Calculated properties

When CsCl-type LiAu (Pm-3m) is calculated with PET-MAD-S 1.6 (machine-learned potential), the cell volume V (Z = 1) is 29.99 Å³.

When Li2NiSn2 (I4_1/amd) is calculated with r2SCAN meta-GGA, the unit-cell volume (Z = 4) is 359.2 Å³.

We ran DFT (PBE) on HfZrC2 (R-3m) and found that its volume of the conventional unit cell (hexagonal axes) is 151.9 Å³ and its number of formula units Z is 3.

We ran DFT (PBEsol) on WMo2Si6 (C222) and found that its conventional cell volume (18 atoms) is 239.4 Å³ and its volume per atom is 13.30 Å³.